CaS$_{4}$TlV (P2$_{1}$/m)
functional: r2SCAN+rVV10 shifted to the HSE06 gap
RI (long-wavelength limit): 2.58
ε$_{∞}$: 6.68
refractive index at a wavelength of 589 nm: 2.89
Δn(λ → ∞): 0.030
birefringence value (Δn) at λ = 589 nm: 0.108
direct-transition absorption onset at α = 1 × 10⁴ cm⁻¹: 2.60 eV

Mg$_{2}$MoNbO$_{6}$ (R3)
functional: r2SCAN+U shifted to the HSE06 gap
RI (long-wavelength limit): 2.24
ε$_{∞}$: 5.03
refractive index at a wavelength of 589 nm: 2.43
Δn(λ → ∞): 0.009
birefringence value (Δn) at λ = 589 nm: 0.013
direct-transition absorption onset at α = 1 × 10⁴ cm⁻¹: 2.56 eV

Ni$_{3}$Se$_{8}$V$_{2}$ (Pbam)
functional: r2SCAN shifted to the HSE06 gap
RI (long-wavelength limit): 4.32
ε$_{∞}$: 18.6
refractive index at a wavelength of 589 nm: 3.80
Δn(λ → ∞): 0.119
birefringence value (Δn) at λ = 589 nm: 0.978
direct-transition absorption onset at α = 1 × 10⁴ cm⁻¹: 0.82 eV

CuF$_{11}$Hf$_{2}$ (C2/c)
functional: r2SCAN shifted to the HSE06 gap
RI (long-wavelength limit): 1.64
ε$_{∞}$: 2.67
refractive index at a wavelength of 589 nm: 1.68
Δn(λ → ∞): 0.098
birefringence value (Δn) at λ = 589 nm: 0.119
Abbe's number: 15

FrO$_{2}$Tm (P6$_{3}$/mmc)
functional: r2SCAN shifted to the HSE06 gap
RI (long-wavelength limit): 1.98
ε$_{∞}$: 3.91
refractive index at a wavelength of 589 nm: 2.01
Δn(λ → ∞): 0.070
birefringence value (Δn) at λ = 589 nm: 0.068
Abbe's number: 37

Cr$_{2}$O$_{24}$P$_{6}$Ti$_{3}$V (P1)
functional: r2SCAN+U shifted to the HSE06 gap
RI (long-wavelength limit): 1.87
ε$_{∞}$: 3.50
refractive index at a wavelength of 589 nm: 1.76
Δn(λ → ∞): 0.151
birefringence value (Δn) at λ = 589 nm: 0.094
direct-transition absorption onset at α = 1 × 10⁴ cm⁻¹: 1.64 eV

CaSe$_{2}$ (Pa$\bar{3}$)
functional: r2SCAN+rVV10 shifted to the HSE06 gap
RI (long-wavelength limit): 2.27
ε$_{∞}$: 5.17
refractive index at a wavelength of 589 nm: 2.41
Abbe's number: 11
direct-transition absorption onset at α = 1 × 10⁴ cm⁻¹: 3.16 eV
computed absorption onset relative to the band gap: 0.06 eV

Ce$_{2}$N$_{2}$Se (P$\bar{3}$m1)
functional: r2SCAN shifted to the HSE06 gap
RI (long-wavelength limit): 3.17
ε$_{∞}$: 10.0
refractive index at a wavelength of 589 nm: 4.32
Δn(λ → ∞): 0.091
birefringence value (Δn) at λ = 589 nm: 0.073
direct-transition absorption onset at α = 1 × 10⁴ cm⁻¹: 2.13 eV

SrAl2S4 (Fddd)
functional: r2SCAN shifted to the HSE06 gap
RI (long-wavelength limit): 2.08
ε$_{∞}$: 4.34
refractive index at a wavelength of 589 nm: 2.14
Δn(λ → ∞): 0.061
birefringence value (Δn) at λ = 589 nm: 0.069
Abbe's number: 26

rubidium metaarsenite (Pbcm)
functional: r2SCAN shifted to the HSE06 gap
RI (long-wavelength limit): 1.75
ε$_{∞}$: 3.05
refractive index at a wavelength of 589 nm: 1.78
Δn(λ → ∞): 0.113
birefringence value (Δn) at λ = 589 nm: 0.127
Abbe's number: 32

C$_{12}$H$_{8}$Cl$_{2}$N$_{2}$Pb (C2/c)
functional: r2SCAN+rVV10 shifted to the HSE06 gap
RI (long-wavelength limit): 1.93
ε$_{∞}$: 3.73
refractive index at a wavelength of 589 nm: 2.02
Δn(λ → ∞): 0.457
birefringence value (Δn) at λ = 589 nm: 0.547
Abbe's number: 14

Cl$_{9}$PbRb$_{3}$Sn$_{2}$ (P$\bar{3}$m1)
functional: r2SCAN shifted to the HSE06 gap + SOC
RI (long-wavelength limit): 2.14
ε$_{∞}$: 4.58
refractive index at a wavelength of 589 nm: 2.47
Δn(λ → ∞): 0.019
birefringence value (Δn) at λ = 589 nm: 0.076
direct-transition absorption onset at α = 1 × 10⁴ cm⁻¹: 1.17 eV

LaNd$_{3}$Rb$_{4}$Se$_{8}$ (R$\bar{3}$m)
functional: r2SCAN+rVV10 shifted to the HSE06 gap
RI (long-wavelength limit): 2.27
ε$_{∞}$: 5.14
refractive index at a wavelength of 589 nm: 2.43
Δn(λ → ∞): 0.123
birefringence value (Δn) at λ = 589 nm: 0.171
direct-transition absorption onset at α = 1 × 10⁴ cm⁻¹: 3.17 eV

Cl$_{4}$FRb$_{2}$V (P4/mmm)
functional: r2SCAN+U+rVV10 shifted to the HSE06 gap
RI (long-wavelength limit): 1.63
ε$_{∞}$: 2.67
refractive index at a wavelength of 589 nm: 1.66
Δn(λ → ∞): 0.091
birefringence value (Δn) at λ = 589 nm: 0.102
Abbe's number: 36

Br$_{12}$Ca$_{5}$Mg (C2/m)
functional: r2SCAN+rVV10 shifted to the HSE06 gap
RI (long-wavelength limit): 1.79
ε$_{∞}$: 3.20
refractive index at a wavelength of 589 nm: 1.82
Δn(λ → ∞): 0.030
birefringence value (Δn) at λ = 589 nm: 0.032
Abbe's number: 34

HgK$_{2}$P$_{2}$Rb$_{2}$ (R$\bar{3}$m)
functional: r2SCAN+rVV10 shifted to the HSE06 gap
RI (long-wavelength limit): 2.28
ε$_{∞}$: 5.18
refractive index at a wavelength of 589 nm: 2.76
Δn(λ → ∞): 0.663
birefringence value (Δn) at λ = 589 nm: 1.199
direct-transition absorption onset at α = 1 × 10⁴ cm⁻¹: 2.22 eV

ClO$_{2}$SbSr (Cmcm)
functional: r2SCAN shifted to the HSE06 gap
RI (long-wavelength limit): 1.97
ε$_{∞}$: 3.86
refractive index at a wavelength of 589 nm: 2.01
Δn(λ → ∞): 0.110
birefringence value (Δn) at λ = 589 nm: 0.119
Abbe's number: 30

strontium molybdate(VI) (P2$_{1}$/c)
functional: r2SCAN shifted to the HSE06 gap
RI (long-wavelength limit): 1.92
ε$_{∞}$: 3.69
refractive index at a wavelength of 589 nm: 1.96
Δn(λ → ∞): 0.080
birefringence value (Δn) at λ = 589 nm: 0.087
Abbe's number: 34
measured: SrMoO4 (I41/a): refractive index 1.91 (at 589 nm)

Br$_{8}$Hg$_{2}$RbTc (P$\bar{1}$)
functional: r2SCAN+rVV10 shifted to the HSE06 gap
RI (long-wavelength limit): 2.28
ε$_{∞}$: 5.20
refractive index at a wavelength of 589 nm: 2.07
Δn(λ → ∞): 0.502
birefringence value (Δn) at λ = 589 nm: 1.133
direct-transition absorption onset at α = 1 × 10⁴ cm⁻¹: 1.65 eV

Ca$_{3}$Cd$_{3}$O$_{8}$Pd (R$\bar{3}$m)
functional: r2SCAN shifted to the HSE06 gap
RI (long-wavelength limit): 2.06
ε$_{∞}$: 4.26
refractive index at a wavelength of 589 nm: 2.13
Δn(λ → ∞): 0.049
birefringence value (Δn) at λ = 589 nm: 0.056
Abbe's number: 21

Cs2RbTlI4 (P2/m)
functional: r2SCAN shifted to the HSE06 gap + SOC
RI (long-wavelength limit): 1.85
ε$_{∞}$: 3.43
refractive index at a wavelength of 589 nm: 1.92
Δn(λ → ∞): 0.013
birefringence value (Δn) at λ = 589 nm: 0.019
Abbe's number: 16

LaTaPt2Sn2 (Pmn21)
functional: r2SCAN shifted to the HSE06 gap
RI (long-wavelength limit): 4.34
ε$_{∞}$: 18.8
refractive index at a wavelength of 589 nm: 5.50
Δn(λ → ∞): 0.145
birefringence value (Δn) at λ = 589 nm: 0.542
direct-transition absorption onset at α = 1 × 10⁴ cm⁻¹: 1.17 eV

InAl2CrS6 (C2/c)
functional: r2SCAN shifted to the HSE06 gap
RI (long-wavelength limit): 2.50
ε$_{∞}$: 6.27
refractive index at a wavelength of 589 nm: 2.72
Δn(λ → ∞): 0.053
birefringence value (Δn) at λ = 589 nm: 0.053
direct-transition absorption onset at α = 1 × 10⁴ cm⁻¹: 2.33 eV

O$_{7}$P$_{2}$PbPd (Pnma)
functional: r2SCAN shifted to the HSE06 gap
RI (long-wavelength limit): 1.89
ε$_{∞}$: 3.57
refractive index at a wavelength of 589 nm: 1.93
Δn(λ → ∞): 0.083
birefringence value (Δn) at λ = 589 nm: 0.096
direct-transition absorption onset at α = 1 × 10⁴ cm⁻¹: 4.02 eV